r²SCAN+rVV10 gives monoclinic Ag2TeS (space group Cm, #8) an energy above the hull (EAH) of 50 meV atom⁻¹, a cohesion energy of 3.01 eV/atom, a volumetric mass density of 6.69 g cm⁻³ and a heat of formation with spin-orbit effects included of -0.029 eV/atom.
r²SCAN+rVV10 predicts that C9H10N4O2S (space group P-1) has an energy above the hull (EAH) of 324 meV atom⁻¹, a cohesion energy of 4.71 eV/atom and a volumetric mass density of 1.60 g cm⁻³.
r2SCAN gives tetragonal ZnBeSi2As4 (space group I-4, #82) an energy above the hull (EAH) of 10 meV atom⁻¹, a cohesion energy of 3.54 eV/atom and a volumetric mass density of 4.43 g cm⁻³.
r²SCAN+rVV10 predicts that monoclinic BiAcK2Te4 (space group P2/m, #10) has an energy above the hull (EAH) of 19 meV atom⁻¹, a cohesion energy of 3.51 eV/atom, a volumetric mass density of 5.50 g cm⁻³ and a heat of formation with spin-orbit effects included of -1.190 eV/atom.
r²SCAN+rVV10 predicts that monoclinic ZrCe2Tl3Se6 (space group C2/m, #12) has an energy above the hull (EAH) of 52 meV atom⁻¹, a cohesion energy of 4.57 eV/atom, a volumetric mass density of 6.93 g cm⁻³ and a heat of formation with spin-orbit effects included of -1.367 eV/atom.